Q: What does HSE06 + spin-orbit coupling give for conduction electrons in cubic Zr3N4?
A: The peak relaxation-time-normalized power factor at 300 K is 5.1 ×10¹⁰ W/(m K² s), the peak relaxation-time-normalized power factor at 600 K is 14 ×10¹⁰ W/(m K² s) and the peak relaxation-time-normalized power factor at 900 K is 25 ×10¹⁰ W/(m K² s).

Task: estimate the r2SCAN + spin-orbit coupling result for conduction electrons in BeGeAs2 in I-42d, #122 (remark: The undoped crystal's own electrons and holes change the coefficient by 10 μV/K or more up to 10¹⁸ per cm³ at 900 K, and the second set's often at heavier doping and lower temperature too. Those values hang on the gap, and on giving electrons and holes the same relaxation time. r2SCAN usually makes a gap too narrow. HSE06 gives these bands a gap of 1.19 eV).
Answer: max. power factor/τ (Seebeck magnitude ≥ 100 μV/K, T = 300 K) 4.8 ×10¹⁰ W/(m K² s) and max. power factor/τ (Seebeck magnitude ≥ 100 μV/K, T = 600 K) 25 ×10¹⁰ W/(m K² s)

Task: estimate the HSE06 + spin-orbit coupling result for conduction electrons in Sr5Sb3F in I4/mcm, #140.
Answer: max. power factor/τ (Seebeck magnitude ≥ 100 μV/K, T = 300 K) 9.7 ×10¹⁰ W/(m K² s)

Q: What does r2SCAN + spin-orbit coupling give for holes in Mg2PtSi in P63/mmc (remark: The undoped crystal's own electrons and holes change the coefficient by 10 μV/K or more up to 10²¹ per cm³ at 300 K, up to 10²¹ at 600 K and up to 10²¹ at 900 K, and the second set's often at heavier doping and lower temperature too. Those values hang on the overlap, and on giving electrons and holes the same relaxation time)?
A: The peak relaxation-time-normalized power factor at 600 K is 0.30 ×10¹⁰ W/(m K² s).

Task: estimate the r2SCAN + spin-orbit coupling result for conduction electrons in Ba3Ga2Sb4 in C2/m, #12 (remark: The undoped crystal's own electrons and holes change the coefficient by 10 μV/K or more up to 10²⁰ per cm³ at 300 K, up to 10²⁰ at 600 K and up to 10²¹ at 900 K, and the second set's often at heavier doping and lower temperature too. Those values, of which some even have their sign reversed, hang on the overlap, and on giving electrons and holes the same relaxation time. r2SCAN can close a real gap. HSE06 gives these bands no gap).
Answer: peak relaxation-time-normalized power factor at 300 K 0.67 ×10¹⁰ W/(m K² s), peak relaxation-time-normalized power factor at 600 K 2.0 ×10¹⁰ W/(m K² s) and peak relaxation-time-normalized power factor at 900 K 2.8 ×10¹⁰ W/(m K² s)

Task: estimate the r2SCAN + spin-orbit coupling result for conduction electrons in In2Te2S in Imm2, #44.
Answer: peak relaxation-time-normalized power factor at 300 K 11 ×10¹⁰ W/(m K² s), peak relaxation-time-normalized power factor at 600 K 36 ×10¹⁰ W/(m K² s) and peak relaxation-time-normalized power factor at 900 K 65 ×10¹⁰ W/(m K² s)

Q: What does r2SCAN + spin-orbit coupling give for conduction electrons in stannite Cu2CdSnS4 (remark: The undoped crystal's own electrons and holes change the coefficient by 10 μV/K or more up to 10¹⁸ per cm³ at 600 K and up to 10¹⁹ at 900 K, and the second set's often at heavier doping and lower temperature too. Those values hang on the gap, and on giving electrons and holes the same relaxation time. r2SCAN usually makes a gap too narrow. HSE06 gives these bands a gap of 1.07 eV)?
A: The max. power factor/τ (Seebeck magnitude ≥ 100 μV/K, T = 600 K) is 3.1 ×10¹⁰ W/(m K² s) and the max. power factor/τ (Seebeck magnitude ≥ 100 μV/K, T = 900 K) is 6.4 ×10¹⁰ W/(m K² s).

Task: estimate the r2SCAN + spin-orbit coupling result for conduction electrons in Zr2FePtSb2 in I-42d, #122 (remark: The undoped crystal's own electrons and holes change the coefficient by 10 μV/K or more up to 10¹⁸ per cm³ at 900 K, and the second set's often at heavier doping and lower temperature too. Those values hang on the gap, and on giving electrons and holes the same relaxation time. HSE06 gives these bands a gap of 1.54 eV).
Answer: peak relaxation-time-normalized power factor at 300 K 16 ×10¹⁰ W/(m K² s), peak relaxation-time-normalized power factor at 600 K 46 ×10¹⁰ W/(m K² s) and peak relaxation-time-normalized power factor at 900 K 69 ×10¹⁰ W/(m K² s)

Q: What does HSE06 + spin-orbit coupling give for conduction electrons in Cu2ZrTe2Se in C2/m, #12?
A: The peak relaxation-time-normalized power factor at 300 K is 6.4 ×10¹⁰ W/(m K² s), the peak relaxation-time-normalized power factor at 600 K is 15 ×10¹⁰ W/(m K² s) and the peak relaxation-time-normalized power factor at 900 K is 21 ×10¹⁰ W/(m K² s).

Q: What does HSE06 + spin-orbit coupling give for electrons in CdSiP2 in I-42d?
A: The max. power factor/τ (Seebeck magnitude ≥ 100 μV/K, T = 300 K) is 2.6 ×10¹⁰ W/(m K² s), the max. power factor/τ (Seebeck magnitude ≥ 100 μV/K, T = 600 K) is 23 ×10¹⁰ W/(m K² s) and the max. power factor/τ (Seebeck magnitude ≥ 100 μV/K, T = 900 K) is 50 ×10¹⁰ W/(m K² s).

Task: estimate the r2SCAN + spin-orbit coupling result for holes in ZnPtF6 in R-3 (remark: The holes are so heavy that they may hop rather than move in bands, which the calculation assumes).
Answer: peak relaxation-time-normalized power factor at 300 K 9.7 ×10¹⁰ W/(m K² s), peak relaxation-time-normalized power factor at 600 K 6.3 ×10¹⁰ W/(m K² s) and peak relaxation-time-normalized power factor at 900 K 4.6 ×10¹⁰ W/(m K² s)

Q: What does HSE06 + spin-orbit coupling give for conduction electrons in Ag2GaAlO4 in P-3m1, #164?
A: The peak relaxation-time-normalized power factor at 300 K is 3.1 ×10¹⁰ W/(m K² s), the peak relaxation-time-normalized power factor at 600 K is 8.5 ×10¹⁰ W/(m K² s) and the peak relaxation-time-normalized power factor at 900 K is 15 ×10¹⁰ W/(m K² s).